Calculated properties

With r²SCAN, we obtain for BaCaAg2P2 (P-3m1) a highest polar longitudinal frequency of 274 cm-1. Calculations on Tl2Co(H2P2O7)2·2H2O (P-1) with r2SCAN+U and HSE06 yield a highest polar longitudinal frequency of 3438 cm-1.